orthorhombic NiSr4 (Cmce) by r2SCAN+rVV10 → resistivity times mean free path along worst axis 60.2 ×10⁻¹⁶ Ω m²
Au2NbGa (P4/mmm) by r2SCAN → resistivity times mean free path along worst axis 15.7 ×10⁻¹⁶ Ω m²